DFT results

- NbNi3 (space group Pmmn): MACE-MPA-0 (machine-learned potential) volume of the unit cell 99.70 Å³, number of formula units Z 2
- hexagonal TaVN2 (space group #174): SevenNet-0 (machine-learned potential) cell volume (12 atoms) 127.1 Å³
- CoVO4 (space group Cmcm): DFT-PBEsol unit cell volume (Z = 4) 252.6 Å³
- perovskite lanthanum vanadite (space group #62): DFT-r2SCAN unit cell volume (Z = 4) 241.0 Å³, volume per atom 12.05 Å³